Within DFT (r2SCAN), Y3NiPt2Sn3 (P-62m, hexagonal) is found to have a mean atoms-in-molecules (AIM) basin volume for Y of 15.0 Å^3, a mean atoms-in-molecules (AIM) basin volume for Ni of 16.4 Å^3, a mean atoms-in-molecules (AIM) basin volume for Pt of 28.1 Å^3 and a mean atoms-in-molecules (AIM) basin volume for Sn of 23.7 Å^3.

Within DFT (r2SCAN), Mg2AgZn2 (C2/c, monoclinic) is found to have a hyperbolic spectral bandwidth Δ(ħω) of 0.00 eV and an average imaginary part of the interband relative permittivity (800–2500 nm) of 51.

zinc-blende MgSe (F-43m, cubic) was studied in r²SCAN with the gap of HSE06, with independent particles, where its thin-film extinction coefficient (k) at λ = 365 nm equals 0.00 and its n_film(365 nm) equals 2.35.

Within r²SCAN+rVV10, Ba2P7Br (P2_1/m, monoclinic) is found to have a me* of 0.74 m_0.

Within DFT (PBEsol), Sc3HfO (Pm-3m, cubic) is found to have a modulus of rigidity (G) of 36 GPa and an elastic modulus (E) of 97 GPa.

the In2AsP(001)/AuGa2 interface was studied in r²SCAN with HSE06 band edges (remark: this method failed a lab check: a barrier's change between two contacts on one III–V crystal; this method failed a lab check: a barrier's change between two nitrides or other such compounds on Si or Ge), where its n-type Schottky barrier equals 0.13 eV and its p-type Schottky barrier equals 0.62 eV.

BaCaZnAs2 (Cmc21) was studied in r²SCAN+rVV10, where its rms displacement u_rms of Ba along [100] at T = 298 K equals 0.098 Å, its √⟨u_b²⟩ of Ba at 298 K equals 0.096 Å, its rms displacement of Ba along c at 298 K equals 0.127 Å, its rms displacement u_rms of Ca along [100] at T = 298 K equals 0.094 Å, its √⟨u_b²⟩ of Ca at 298 K equals 0.108 Å and its rms displacement of Ca along c at 298 K equals 0.089 Å.

Y4Al4O11 (Pm, monoclinic) was studied in DFT (r2SCAN), where its stiffness coefficient c44 equals 153 GPa, its stiffness coefficient c55 equals 101 GPa, its stiffness coefficient c66 equals 135 GPa, its stiffness coefficient c15 equals -5.1 GPa, its stiffness coefficient c25 equals -3.3 GPa and its stiffness coefficient c35 equals -1.3 GPa.

a Ba2ZnN2(101) (I4/mmm)/HfS2(0001) (P-3m1) junction was studied in r²SCAN+rVV10 with HSE06 band edges, where its valence band offset of Ba2ZnN2 with respect to HfS2 equals 1.09 eV and its conduction band offset of Ba2ZnN2 with respect to HfS2 equals 0.431 eV.

Ba2Cu3O4Br2 (I4/mmm, tetragonal) was studied in r²SCAN+U, where its ⟨q_Bader⟩(Ba) equals 1.57 e, its ⟨q_Bader⟩(Cu) equals 1.11 e, its ⟨q_Bader⟩(O) equals -1.23 e and its ⟨q_Bader⟩(Br) equals -0.79 e.

Sc2BrCl3 (C2/m, monoclinic) was studied in r²SCAN+rVV10, where its distance to the convex hull equals 31 meV atom⁻¹, its cohesive energy (E_coh) equals 4.44 eV atom⁻¹ and its ρ_calc equals 3.23 g cm⁻³.

Within DFT (r2SCAN), FeHf deposited on a-Al2O3 (remark: a learned potential made the glass; this method failed a lab check: effective work function on HfO₂) is found to have an EWF of 3.71 eV.

KPt5 (P6/mmm, hexagonal) was studied in DFT (r2SCAN), where its Pt 5d PDOS at EF (states/eV/Pt atom) equals 0.80.

Within EAM (force field), TiWCu (P4/nmm, tetragonal) (remark: without LO-TO splitting) is found to have a highest-frequency Γ mode without LO–TO splitting of 261 cm-1.

Within DFT (r2SCAN), CaPdAlSi2 (I-4m2, tetragonal) is found to have a Ca 3d PDOS at EF (states/eV/Ca atom) of 0.23, a Pd 4d PDOS at EF (states/eV/Pd atom) of 0.16, an Al 3p PDOS at EF (states/eV/Al atom) of 0.087 and a Si 3p PDOS at EF (states/eV/Si atom) of 0.22.

Within DFT (r2SCAN), Ag4Au5 (I4/mmm, tetragonal) is found to have a silver 4d occupation number per atom of 9.9, an Ag 4d-band center vs. EF (occupied states) of -4.67 eV, a gold 5d occupation number per atom of 9.8 and an Au 5d-band center vs. EF (occupied states) of -4.29 eV.